Computed values

Within HSE06, Zn(HSeO3)2·2H2O in P21/c is found to have a calculated minimum direct band gap of 5.99 eV and a bandgap calculated with spin–orbit coupling (SOC) of 5.89 eV. Within r2SCAN, CdSiP2 in I-42d is found to have a calculated minimum direct band gap of 1.61 eV. In experiments on it, the smallest direct gap is 2.65 eV (chalcopyrite, 293 K, thermoreflectance).